## cinnabar-type mercury(II) selenide in P3_221, As_Se center
the study of a defect (r2SCAN+rVV10, along one configuration coordinate) results
defect's Huang-Rhys factor: 22.7
room-temperature width of the acceptor's emission band: 0.28 eV